[GAM] tetragonal CaAuSi (P4/nmm): formation energy = -0.14 eV per atom
[r2SCAN] MgCu3 (Pmmn): formation energy = -0.04 eV per atom
[r2SCAN] orthorhombic SrMgSnSe4 (Fdd2): formation energy = -1.29 eV per atom
[r2SCAN+SOC] trigonal VPt4Si5 (P3m1): formation energy = -0.50 eV per atom